Simulation summary

## B2AsP [P-4m2]
PBEsol results
unit cell volume (Z = 1): 50.24 Å³

## PtNiGeSi [Pmc21]
PBEsol results
unit cell volume: 112.2 Å³
number of atoms in the cell: 8

## RbLiS [P4/nmm]
r2SCAN results
unit cell volume: 140.8 Å³
number of atoms in the cell: 6

## HfMoN2 [Pnma]
PET-OMat-S (machine-learned potential) results
unit cell volume: 174.5 Å³
number of formula units Z: 4